Within DFT (r2SCAN), orthorhombic BaMg (Imma) is found to have an enthalpy of formation of -0.03 eV/atom.